First-principles data

TlAg2MnBr6 [R3]
functional: r2SCAN+U+rVV10
density of states at the Fermi level: 0.49 per eV per atom

ScCuGe (scandium copper germanide) [Pnma]
functional: r²SCAN
mean imaginary part of the interband dielectric function from 800 to 2500 nm: 25

BaHgO2 [R-3m]
functional: HSE06
calculated direct gap E_g^dir: 4.01 eV
calculated SOC-corrected band gap: 3.94 eV
calculated smallest direct gap including spin–orbit coupling (SOC): 3.94 eV

Hg(NO3)I (mercury(II) iodide nitrate) [Pnma]
functional: r2SCAN+rVV10
conduction-band effective mass: 1.10 m₀

Sc2O3(100) (Ia-3) on top of GeAsSe(001) (Pnna)
functional: r2SCAN+rVV10
work of interfacial separation: 0.720 J/m2
minimum atom–atom distance between film and substrate: 1.79 Å
interface dipole: -0.649 eV

CaBiO2Br [P21/m]
functional: HSE06
calculated VBM–CBM gap: 4.51 eV

InGaZnO4 [P2/m], Mg on Zn's site next to N on O's site, an ordered alloy
functional: HSE06
total magnetization for charge state q = 0: 1 μ_B
total magnetization for charge state q = -1: 0 μ_B

Tb4IrIn [F-43m]
functional: r²SCAN
remark: metallic, and in good metals electrons carry most of the heat
bulk-to-shear modulus ratio: 2.16
compressional wave velocity: 3.38 km/s
transverse sound velocity: 1.81 km/s
average sound velocity: 2.02 km/s
θ_Debye: 202 K
κ_min: 0.44 W/(m K)